Simulation summary

Formula & Functional & Theoretical bandgap energy [eV] & expt. \\
\hline
NaCl-type rubidium bromide & HSE06@PBE & 5.47 & band gap = 7.2 eV (rock salt, mostly low-temperature values) \\